α-yttrium disilicate was studied in r²SCAN, where its energy above hull equals 7 meV/atom, its cohesive energy equals 6.90 eV/atom and its density equals 4.37 g/cm³. In experiments on Y2Si2O7 (P-1), the density is 4.18 g/cm³ (α, theoretical (X-ray) density).